Simulation summary

PET-OMat-S (machine-learned potential) predicts that Ta2Nb3V intermetallic [#166] has a lowest zone-center optical phonon frequency (negative if imaginary) of 119.2 cm-1. PET-OMat-S (machine-learned potential) predicts that Mn5HgS2Te4 [#156] (remark: not the ground state) has a lowest zone-center optical phonon frequency (negative if imaginary) of 17.46 cm-1. r²SCAN predicts that Mg2SSe [#166] (10 GPa) has a lowest zone-center optical phonon frequency (negative if imaginary) of 176.4 cm-1, an orientation-averaged phonon thermal conductivity at 300 K of 13.90 W/(m K), a lattice thermal conductivity perpendicular to the c axis at 300 K of 13.63 W/(m K), a c-axis phonon thermal conductivity κ_ph at T = 300 K of 14.44 W/(m K) and an orientation-averaged phonon thermal conductivity at 300 K for isotopically pure material of 14.81 W/(m K). GGA-PBEsol gives HfIrRh2 intermetallic [#123] a lowest zone-center optical phonon frequency (negative if imaginary) of 123.0 cm-1, a phonon-limited basal-plane resistivity at 300 K of 10.68 uOhm cm, a phonon-limited resistivity along the c axis at 300 K of 8.889 uOhm cm, a λ_e-ph of 0.329 and an electronic mean free path at T = 300 K of 9.070 nm. SevenNet-0 (machine-learned potential) predicts that Zr4InC2S [#187] has a lowest zone-center optical phonon frequency (negative if imaginary) of 55.35 cm-1. PET-OMat-S (machine-learned potential) predicts that Ti4PtLi [P4/mmm] (-1.6% biaxial strain in the (110) plane) has a lowest zone-center optical phonon frequency (negative if imaginary) of 102.6 cm-1. PET-OMat-S (machine-learned potential) predicts that Ge6SSe4Te [#156] has a lowest zone-center optical phonon frequency (negative if imaginary) of 30.56 cm-1, an orientation-averaged phonon thermal conductivity at 300 K of 1.558 W/(m K), a lattice thermal conductivity perpendicular to the c axis at 300 K of 1.887 W/(m K), a c-axis phonon thermal conductivity κ_ph at T = 300 K of 0.900 W/(m K) and an orientation-averaged phonon thermal conductivity at 300 K for isotopically pure material of 1.574 W/(m K). PET-OMat-S (machine-learned potential) gives RhTeS2 [C2/m] (+0.8% biaxial strain in the (001) plane) a lowest zone-center optical phonon frequency (negative if imaginary) of 54.63 cm-1.